Computed values

Formula & Space group & Functional & Unit cell volume [Å³] & Number of formula units Z \\
\hline
δ-Sb₂Te & - & rev-vdW-DF2 & 288.4 & 3 \\
orthorhombic GeSi₃ & Pmma & GGA-PBEsol & 165.1 & 2 \\